Calculated properties

Task: estimate the self-consistent phonons (a learned potential corrected by PBEsol, on DFT's structure as the potential relaxed it when warm) result for KSmTe2 (R-3m).
Answer: onset temperature of dynamic stability by SCPH using a PBEsol-corrected machine-learning potential 0.0 K, static frequency ω of the lowest-lying unit-cell-doubling phonon at T = 300 K by SCPH on a PBEsol-corrected potential 26 cm⁻¹, static SCPH frequency of the lowest Γ-point optical mode at 300 K with a PBEsol-corrected potential 83 cm⁻¹, static frequency of the lowest zone-centre optic mode, provided it is polar, at 300 K from SCPH using a potential corrected to PBEsol 83 cm⁻¹, lowest static phonon frequency in the superlattice at 300 K (SCPH, PBEsol-corrected potential) 26 cm⁻¹ and SCPH phonon entropy at 300 K using a machine-learned potential corrected to PBEsol 183.6 J/(mol K)